First-principles data

formula	symmetry	method	result
MgSn	C2/m	r2SCAN	average Bader charge of Mg 1.49 e; average Bader charge of Sn -1.49 e
NbFe6Ge6	P6/mmm	r2SCAN	dNN(Fe–Ge) 2.49 angstrom; dNN(Nb–Ge) 2.70 angstrom